| compound | space group | method | result |
|---|---|---|---|
| Ti-Mn-Fe compound Ti2Mn3Fe | P63/mmc | r2SCAN | magnetic moment 0.00 μB per atom |
| Co(O2)F4 | P-1 | r²SCAN+U+rVV10 | electrons per atom (filled shells, Co 3d) 6.6; band centre from the Fermi level (filled shells, Co 3d) -4.97 eV; electrons per atom (filled shells, O 2p) 3.5; band centre from the Fermi level (filled shells, O 2p) -6.38 eV; electrons per atom (filled shells, F 2p) 5.6; band centre from the Fermi level (filled shells, F 2p) -2.76 eV |